DFT (r2SCAN) gives amorphous Ti–Al–Nb alloy (55 at.% Ti, 27 at.% Al and 18 at.% Nb) (remark: a learned potential made the glass; some cells are partly ordered) a material density of 4.89 g/cm3.
DFT (r2SCAN) gives Eu3Si6O9N4 (space group P3, trigonal) a mean atomic volume of 13.0 Å3/atom.
hybrid DFT (HSE06) gives Mg2Zn3S4Te (space group R3m) (-0.75% biaxial strain in the (0001) plane) a theoretical bandgap of 1.11 eV.
hybrid DFT (HSE06) gives Mn3In2F8 (space group C2/m, monoclinic) a high-frequency relative permittivity of 2.77, a refractive index n of 1.66, an optical anisotropy Δn of 0.079, a below-gap reflectance of 0.062 and an electronic polarisability of 20.5 Å³ per formula unit.
DFT (r2SCAN) predicts that SrMg2PtSn (space group I4mm, tetragonal) has a mean atomic volume of 24.8 Å3/atom.
DFT (r2SCAN) predicts that Cs3SrHg2F9 (space group P-3m1) has an E above hull of 16 meV per atom, an atomization energy per atom of 3.54 eV atom⁻¹, a D_calc of 5.85 g/cm3 and a formation energy per atom including spin-orbit coupling of -2.684 eV atom⁻¹.
DFT (r2SCAN) predicts that the (010) face of fluoro-tremolite Ca2Mg5Si8O22F2 (outermost layer half a layer of O, subsurface Ca) has an offset of occupied surface levels above the VB edge of 0.85 eV, an onset of empty surface states below the bulk CB edge of 0.48 eV and a half the trace of the surface stress tensor (tensile positive) of 1.2 N/m.
DFT (r2SCAN) predicts that TaV3Ru4 (space group R-3m) has a ΔEf of -0.32 eV atom⁻¹.
a learned potential gives amorphous Si45Al32Y23 oxide a mass density ρm of 3.122 g/cm3, a number density of atoms of 73.925 atoms/nm³ and a mean coordination number (CN) of cations of 4.658.
MACE-MPA-0 (machine-learned potential) gives Mg2LaGdSc4Pt4 (space group C2/m, monoclinic) a transverse elastic wave velocity in the polycrystal of 1.856 km s⁻¹ and an elastic Debye temperature θD of 222.2 K.
r2SCAN with HSE06 band edges gives a substitutional Mg impurity at the Ga site (MgGa) in CuBeGaSe3 (space group Cm, monoclinic) (in the growth environment that most promotes this defect) a formation energy for EF in the middle of the band gap of -0.21 eV.
r2SCAN+rVV10 predicts that CaYBiSe4 (space group P2/m, monoclinic) has an electron density-of-states effective mass of 0.96 mₑ, a Nc at room temperature of 2.4e+19 cm⁻³, an energy difference between the first and second conduction bands of 0.86 eV, a valence-band hole effective mass of 0.52 mₑ, a mh* (DOS) of 0.65 mₑ and an effective DOS Nv (T = 300 K) of 1.3e+19 cm⁻³.
hybrid DFT (HSE06) predicts that NaPrCu2F8 (space group I422, tetragonal) (remark: 4f levels left out) has a theoretical bandgap of 5.57 eV.
DFT (r2SCAN) predicts that RhIr2Si2 (space group P-3m1) has a theoretical fundamental gap including spin–orbit effects of 0.00 eV.
r2SCAN+rVV10 with HSE06 band edges gives interstitial Sn in alpha-SnO (space group P4/nmm) (in the growth that favours it most) (remark: further charges may be stable) a charge-state +2 formation energy (EF at the VB maximum) of 4.12 eV and a charge-state +1 formation energy (EF at the VB maximum) of 4.22 eV.
SevenNet-l3i5 (machine-learned potential) predicts that MgZrIrRh (space group F-43m, cubic) has a mean atomic volume of 16.6 Å3/atom.
DFT (r2SCAN) predicts that an YGa contact on ZnS(001) has an energy per unit interface area of -1.47 J/m^2.
LAK gives MgAlIn2 (space group I-4m2, tetragonal) (under biaxial strain of +3% in the (001) plane) a DOS within ~0.2 eV of EF of 0.377 states/eV per atom, a Fermi-surface average of vF of 13.06 10⁵ m/s and a mean in-plane normal stress in the tension-positive convention of 1.376 GPa.
r2SCAN+rVV10 predicts that HfSe3 on Bi2Te3 has an interlayer binding energy of 15.1 meV/Å², an interlayer distance of 3.58 Å and an interface dipole of -0.0740 eV.
DFT (r2SCAN) predicts that a sheet of ScHCl (space group R-3m, rhombohedral) (3-layer) has a DOS within ~0.2 eV of EF of 0.196 states/eV per atom.
r2SCAN with HSE06 band edges predicts that interstitial Si in Ga2SiS (space group I-42d) (in the growth that favours it most) has a formation energy for EF in the middle of the band gap of 3.05 eV.
hybrid DFT (HSE06) gives elpasolite-type Cs2NaAlF6 (under biaxial strain of +2% in the (001) plane) a lowest ω_opt(Γ) (< 0 if imaginary) of 77.18 cm^-1.
r2SCAN with HSE06 band edges predicts that the N self-interstitial (N_i) in Si2(CN2)N2 (space group Aea2, orthorhombic) (at the chemical potentials of the host's decomposition phases) has a formation energy for EF in the middle of the band gap of 3.75 eV.
r2SCAN+U predicts that Li3FeO4 (space group P2/c, monoclinic) has a ⟨μ_spin(Fe)⟩ including induced moments of 3 μ_B.
DFT (r2SCAN) predicts that Ta3Fe5B2 (space group P4/mbm) has a total spin moment (SOC included) of 0.40 μB per formula unit.
hybrid DFT (HSE06) gives O vacancy in Ba2SrTeO6 (space group R-3) (remark: further charges may be stable) an E(+2/0) - E_VBM of 2.57 eV and an E_CBM - E(+2/0) of 2.71 eV.
DFT (r2SCAN) gives Sc7Sn3C2 (space group Cmmm, orthorhombic) a N(EF) of 0.42 per eV per atom.
rVV10 gives Ti2SSeTe2 (space group P3m1) a ΔEf of -0.95 eV atom⁻¹.
rev-vdW-DF2 predicts that TiTaS4 (space group C2/c, monoclinic) has a D_calc of 4.95 g/cm3, an energy above the lowest-energy combination of other phases of 29 meV per atom and a Fermi-level density of states of 0.33 per eV per atom.
DFT (r2SCAN) gives Ti3WN6 (space group Pm) a D_calc of 6.67 g/cm3, an atomization energy per atom of 6.24 eV atom⁻¹ and a Fermi-level density of states of 0.08 per eV per atom.
r2SCAN+rVV10 with dielectric-dependent hybrid r2SCAN band edges predicts that F-43m GaP(110) on F-43m GaAs(110) (remark: this method missed its lab check) has a conduction band step from GaAs to GaP of 0.39 eV.
a learned potential gives amorphous Si71Sc29 oxynitride with 18% N a mass density ρm of 2.790 g/cm3, a number density of atoms of 76.175 atoms/nm³ and a mean coordination number (CN) of cations of 4.462.